Task: estimate the r²SCAN result for TiMnCaN3 in Cm.
Answer: cell volume V 137.0 Å³ and number of formula units Z 2

Q: What does HSE give for CsFrAt2 in P4/mmm?
A: The cell volume V (4 atoms) is 217.7 Å³ and the volume per atom is 54.41 Å³.